Q: What does GLLB-SC give for ordered Ga₀.₅Al₀.₅Sb (R3m)?
A: The computed excess of the least direct gap over the band gap in GLLB-SC is 0.00 eV.